Simulation summary

| compound | space group | method | E_g (r2SCAN+SOC) [eV] |
|---|---|---|---|
| Cu3TaTe3S | R3m | r2SCAN + SOC | 1.15 |
| trigonal K2Al2Sb2O7 | #164 | r2SCAN + SOC | 3.84 |